{"compound": "cubic Zn3HgSe4", "space_group": "P-43m", "method": "GGA-PBEsol", "mean linear thermal expansion coefficient at 300 K [10⁻⁶/K]": 6.642, "mean Grüneisen parameter at 300 K": 0.741, "heat capacity at constant pressure at 300 K [J/(mol K)]": 191.52, "entropy at 298.15 K [J/(mol K)]": 316.32}
{"compound": "rhombohedral BaCdTi2O6", "space_group": "R3", "method": "PBEsol, harmonic", "ratio of the lowest phonon gap's upper edge to its lower (1 if there is no gap) by PBEsol": 1.06, "zero-point energy by PBEsol [meV per atom]": 58.6, "vibrational entropy at 298 K by PBEsol [J/(mol K)]": 219}
{"compound": "monoclinic NaGeO(AsO4)", "space_group": "C2/c", "method": "r2SCAN, harmonic, at constant volume", "harmonic heat capacity at 298 K by r2SCAN [J/(mol K)]": 144.8}
{"compound": "hexagonal Sr2Cu2Br", "space_group": "P-6m2", "method": "PET-MAD, harmonic, on a structure that the potential relaxed and DFT didn't", "ratio of the lowest phonon gap's upper edge to its lower (1 if there is no gap) by a learned potential": 1, "zero-point energy by a learned potential [meV per atom]": 19.6, "vibrational entropy at 298 K by a learned potential [J/(mol K)]": 219.5}